DFT-r2SCAN run on tetragonal LaPdAgSn2 (I-4m2, No. 119) finished: avg. Bader charge (La) = 1.56 e, avg. Bader charge (Pd) = -0.76 e, avg. Bader charge (Ag) = -0.42 e, avg. Bader charge (Sn) = -0.19 e
DFT-r2SCAN run on rhombohedral Sc4MgRh2Pd (R-3m, No. 166) finished: ρλ along the worst axis = 15.7 ×10⁻¹⁶ Ω m²
DFT-r2SCAN run on Sc2Zr (C2/m) finished: DOS at EF = 0.96 per eV per atom
r2SCAN shifted to the HSE06 gap+SOC run on Rb2UF8 (Imm2) finished: long-wavelength index of refraction = 1.59, high-frequency dielectric constant = 2.53, refractive index at a wavelength of 589 nm = 1.62, Δn(λ → ∞) = 0.045, optical anisotropy Δn (589 nm) = 0.049, Abbe coefficient = 24
DFT-PBEsol run on hexagonal Na2Ag2GeSn (P-6m2, No. 187) finished: reflectivity at 589 nm = 69.83 %, refractive index at a wavelength of 589 nm = 1.956, Im(ñ) at 589 nm = 4.147, refractive index at a wavelength of 193 nm = 0.834, Im(ñ) at 193 nm = 1.569
HSE06+SOC run on rock-salt zirconium carbide (Fm-3m, No. 225), positive charge carriers (holes) finished: absolute Seebeck coefficient S(T = 300 K) at doping level N = 1e+18 cm⁻³ = -9 μV/K, absolute Seebeck coefficient S(T = 300 K) at doping level N = 1e+19 cm⁻³ = -9 μV/K, absolute Seebeck coefficient S(T = 300 K) at doping level N = 1e+20 cm⁻³ = -9 μV/K, absolute Seebeck coefficient S(T = 300 K) at doping level N = 1e+21 cm⁻³ = -5 μV/K
PET-MAD-S 1.6 (machine-learned potential) run on rhombohedral KLaTe2 (R-3m, No. 166) finished: formation energy = -1.80 eV/atom
DFT-r2SCAN run on tetragonal Tb3Al2 (P42/mnm, No. 136) finished: net magnetic moment excluding 4f moments = 0.00 μB per formula unit
r2SCAN with HSE06 band edges run on Y3ScO6 (Ia-3), Zr on Sc's site (remark: further charges may be stable) finished: luminescence band width at room temperature for capture of a hole by the defect with charge 0 = 0.64 eV
DFT-r2SCAN run on rhombohedral Sr2Pd6AlAs (R-3m, No. 166) finished: lightness (L*) = 76, CIELAB a* (+ red, − green) = -1, b* = 1, C* value in CIELAB color space = 2
r2SCAN+rVV10 run on tetragonal Cs2K2TiO4 (I-42m, No. 121) finished: avg. Bader charge (Cs) = 0.82 e, avg. Bader charge (K) = 0.81 e, avg. Bader charge (Ti) = 2.12 e, avg. Bader charge (O) = -1.35 e
r2SCAN+SOC run on hexagonal Ca3GaN3 (P63/m, No. 176) (remark: The undoped crystal's own electrons and holes change the coefficient by 10 μV/K or more up to 10¹⁸ per cm³ at 900 K, and the second set's often at heavier doping and lower temperature too. Those values hang on the gap, and on giving electrons and holes the same relaxation time. r2SCAN usually makes a gap too narrow. HSE06 gives these bands a gap of 1.86 eV) finished: undoped Seebeck coefficient at 900 K in the density-of-states scattering model = -687 μV/K